Simulation summary

We ran r2SCAN on Ba2STe (R-3m) and found that its theoretical smallest direct gap is 2.292 eV. When SnAl$_4$SiTe$_2$ (I$\bar{4}$) (same cell size and shape as Al$_4$SnSiSe$_2$) is calculated with DD-RSH-CAM, the theoretical smallest direct gap is 1.343 eV. Experiment gives unstrained Sb2S3 (Pnma) a smallest direct gap of 1.72 eV (single crystal, optical absorption). When Sb2S3 (P21/c) (+1.6% biaxial strain in the (010) plane, other dimensions held) is calculated with rVV10, the theoretical smallest direct gap is 1.426 eV. We ran HSE06 on CaC$_4$O$_4$ (I4$_1$/amd) (+1.6% strain applied along the [100] axis) and found that its theoretical smallest direct gap is 5.590 eV, its energy relative to the unstrained cell is 0.828 meV/atom and its uniaxial stress, positive in tension is 1.446 GPa.